Crystal  Space group  Method  Remark  Net magnetic moment [μB/formula unit]
Al2CuCsSe4  No. 46  r2SCAN meta-GGA  -  0.00
NaNiSn3  Pm-3m  r2SCAN meta-GGA  -  0.00
Th31Yb  No. 221  GGA-PBEsol  -  0.00
Al3CoNb2  No. 65  r2SCAN meta-GGA  another spin order may be lower  1.71
cubic FeBiO3  -  GGA-PBEsol  another spin order may be lower  2.75
NbHf2TiO8  No. 47  GGA-PBEsol  -  0.36
AlGaS2  No. 12  r2SCAN meta-GGA  -  0.00
SrHfO3  Pnma  HSE06 hybrid DFT  -  0.00
Cd8Mg3BaTe12  No. 1  HSEsol  -  0.00
AgRuO3  Pmmm  r2SCAN meta-GGA  -  0.00
MoMgBaO5  No. 19  r2SCAN meta-GGA  -  0.00
Sn2Co3Hf2  No. 160  r2SCAN meta-GGA  -  0.00
Fe2Ge3  P-4c2  LAK  -  0.00
NiLu2Si6  No. 65  r2SCAN meta-GGA  -  0.00
IrSiO4  No. 63  r2SCAN meta-GGA  -  0.00
Fe4BP2  I4/mcm  r2SCAN meta-GGA  the magnetic order is undecided  0.00